Calculated properties

Formula & Space group & Theory & Result \\
\hline
CsCl-type H4NF & - & PBEsol & unit cell volume (Z = 1) 33.39 Å³ \\
YScSn & #129 & SevenNet-0 (machine-learned potential) & unit cell volume (6 atoms) 161.9 Å³; volume per atom 26.98 Å³ \\
InScSe2 & #123 & PET-OMat-S (machine-learned potential) & unit cell volume (Z = 1) 96.25 Å³ \\
HfRu3N4 & Pm-3m & r2SCAN & unit cell volume 83.03 Å³; number of formula units Z 1 \\
PdGa2O5 & #166 & r2SCAN & unit cell volume (hexagonal axes, Z = 3) 272.2 Å³ \\
Ca3Al2Ge2 & #71 & r2SCAN & unit cell volume (Z = 2) 347.3 Å³; volume per atom 24.81 Å³ \\
SrCuSbF & #129 & HSE06 & unit cell volume (Z = 2) 167.4 Å³ \\
KFeRhSe3 & #2 & r2SCAN & unit cell volume 280.3 Å³; number of atoms in the cell 12 \\
HfTi2VO8 & #10 & PET-OMat-S (machine-learned potential) & unit cell volume 133.2 Å³; number of formula units Z 1 \\
Ga3AlO6 & #146 & GFN1-xTB (tight binding) & unit cell volume (hexagonal axes) 309.9 Å³; number of formula units Z 3; volume per atom 10.33 Å³ \\
Zn2In2S5 & P63mc & r2SCAN+rVV10 & unit cell volume 392.0 Å³; number of atoms in the cell 18 \\
Mn4Zn3Pd & #229 & MACE-MPA-0 (machine-learned potential) & unit cell volume (Z = 2) 228.8 Å³; volume per atom 14.30 Å³ \\
Ba3WN4 & #61 & r2SCAN & unit cell volume 1388 Å³; number of formula units Z 8; volume per atom 21.68 Å³ \\
Rb2TeBr4 & #139 & PET-OMat-S (machine-learned potential) & unit cell volume (14 atoms) 595.1 Å³ \\
MgLa4Ag2Zn & R-3m & vdW-DF2 & unit cell volume (hexagonal axes) 739.9 Å³; number of formula units Z 3 \\
In2Al3P2As3 & Imm2 & revTPSS & unit cell volume 479.8 Å³; number of atoms in the cell 20; volume per atom 23.99 Å³ \\